Simulation summary

Compound & Symmetry & System & Method & Result \\
\hline
VPt7 & #139 & - & DFT-r2SCAN & magnetic moment per atom 0.15 μB per atom \\
TiNb11 & Immm & at 2 GPa & DFT-r2SCAN & electronic density of states near the Fermi level (within about 0.4 eV) 1.380 states/eV per atom \\